1. trigonal MgTiWO6 (magnesium titanium tungsten oxide) in #163: r2SCAN volume 11.0 Å³ per atom
2. monoclinic InSb2S4Cl in #12: r2SCAN and r2SCAN+rVV10 highest polar longitudinal frequency 348 cm-1
3. Ti2Pd3Cu3 in R32: r2SCAN mean Bader basin volume (Ti) 9.8 Å³, mean Bader basin volume (Pd) 17.5 Å³, mean Bader basin volume (Cu) 13.2 Å³
4. tetragonal Mn2FePtNi2 intermetallic in #99: PBEsol volume 12.3 Å³ per atom